crystal & theory & remark & result \\
\hline
Bi$_2$O$_3$-PbO glass (46 mol% Bi$_2$O$_3$, balance PbO) & r2SCAN+rVV10 & a learned potential made the glass; this method failed its lab check; its conductivities tend to be low & Allen-Feldman thermal conductivity (600 K) 0.432 W/(m K) \\
Si$_{0.9}$Zr$_{0.1}$O$_{0.96}$N$_{0.69}$ glass & r2SCAN+rVV10 & a learned potential made the glass; this method failed its lab check; its conductivities tend to be low & Allen-Feldman thermal conductivity (600 K) 1.27 W/(m K) \\
Ta$_2$O$_5$-ZrO$_2$-SiO$_2$-BaO glass (39.1 mol% ZrO$_2$, 8.7 mol% SiO$_2$ and 7.2 mol% BaO, balance Ta$_2$O$_5$) & r2SCAN+rVV10 & a learned potential made the glass; this method failed its lab check; its conductivities tend to be low & Allen-Feldman thermal conductivity (100 K) 0.353 W/(m K); Allen-Feldman thermal conductivity (150 K) 0.476 W/(m K); Allen-Feldman thermal conductivity (200 K) 0.565 W/(m K); Allen-Feldman thermal conductivity (250 K) 0.631 W/(m K); Allen-Feldman thermal conductivity (400 K) 0.743 W/(m K); Allen-Feldman thermal conductivity (500 K) 0.780 W/(m K) \\
HfO$_2$-ZrO$_2$-Nb$_2$O$_5$ glass (20.1 mol% ZrO$_2$ and 5.8 mol% Nb$_2$O$_5$, balance HfO$_2$) & r2SCAN+rVV10 & a learned potential made the glass; this method failed its lab check; its conductivities tend to be low & Allen-Feldman thermal conductivity (600 K) 1.06 W/(m K) \\
Si$_{0.32}$B$_{0.1}$C$_{0.58}$ glass (2.629 g/cc) & r2SCAN+rVV10 & a learned potential made the glass; this method failed its lab check; its conductivities tend to be low & Allen-Feldman thermal conductivity (100 K) 0.501 W/(m K); Allen-Feldman thermal conductivity (150 K) 0.804 W/(m K); Allen-Feldman thermal conductivity (200 K) 1.02 W/(m K); Allen-Feldman thermal conductivity (250 K) 1.18 W/(m K); Allen-Feldman thermal conductivity (400 K) 1.42 W/(m K); Allen-Feldman thermal conductivity (500 K) 1.49 W/(m K) \\
ZrO$_2$-Al$_2$O$_3$-HfO$_2$-Nb$_2$O$_5$ glass (19.3 mol% HfO$_2$, 16.9 mol% Al$_2$O$_3$ and 3.6 mol% Nb$_2$O$_5$, balance ZrO$_2$) & r2SCAN+rVV10 & a learned potential made the glass; this method failed its lab check; its conductivities tend to be low & Allen-Feldman thermal conductivity (100 K) 0.460 W/(m K); Allen-Feldman thermal conductivity (150 K) 0.671 W/(m K); Allen-Feldman thermal conductivity (200 K) 0.829 W/(m K); Allen-Feldman thermal conductivity (250 K) 0.944 W/(m K); Allen-Feldman thermal conductivity (400 K) 1.13 W/(m K); Allen-Feldman thermal conductivity (500 K) 1.19 W/(m K) \\
Si$_{0.68}$Mg$_{0.32}$O$_{0.84}$N$_{0.56}$ glass & r2SCAN+rVV10 & a learned potential made the glass; this method failed its lab check; its conductivities tend to be low & Allen-Feldman thermal conductivity (600 K) 1.41 W/(m K) \\
Ag$_{0.25}$Sb$_{0.25}$Te$_{0.5}$ glass & r2SCAN+rVV10 & a learned potential made the glass; this method failed its lab check; its conductivities tend to be low & Allen-Feldman thermal conductivity (600 K) 0.177 W/(m K) \\
amorphous Al53Hf47 oxynitride with 42% N & r2SCAN+rVV10 & a learned potential made the glass; this method failed its lab check; its conductivities tend to be low & Allen-Feldman thermal conductivity (600 K) 1.04 W/(m K) \\